Ge(SeO3)2 [Pa-3], interstitial H / r²SCAN with HSE06 band edges / donor level (+/0) above E_v: 3.37 eV / donor level (+/0) below E_c: 1.72 eV / acceptor level (0/-) above E_v: 3.96 eV / acceptor level (0/-) below E_c: 1.13 eV
amorphous In78Ga16Zn6 oxide / r²SCAN+rVV10 (remark: a learned potential made the glass) / mass density (ρ): 6.553 g cm⁻³ / Young's modulus: 107.620 GPa / ⟨CN_cation⟩: 5.364 / average nearest-neighbor bond length: 2.111 angstrom / formation energy E_f: -1.805 eV atom⁻¹
AlGaSe2Te2Zn [P1], electrons in the conduction band / r²SCAN+SOC / maximum S²σ/τ at 300 K for abs(S) ≥ 100 μV/K: 3.3 ×10¹⁰ W/(m K² s) / maximum S²σ/τ at 600 K for abs(S) ≥ 100 μV/K: 21 ×10¹⁰ W/(m K² s)
CoSeO3·H2O [P2_1/c] / HSE06 / computed direct band gap: 4.70 eV
(010)-oriented Cu3Ni2O6Sb surface [C2/m], on: cation / r²SCAN+U / CO adsorption energy at a metal or metalloid cation site: -0.69 eV
ordered Hf0.75Zr0.25Pt3 [P4/mmm] / r2SCAN / N(E_F): 0.051 per eV per atom
MgB7 (011) (Imma)/SiC (110) (F-43m) stack / r²SCAN+rVV10 with HSE06 band edges / VBM of MgB7 relative to SiC: 1.00 eV / CBM of MgB7 relative to SiC: 0.93 eV
Al2CS [I-42d], C-site vacancy / r²SCAN with HSE06 band edges (remark: further charges may be stable) / emission FWHM at 300 K for hole capture in charge state +1: 0.46 eV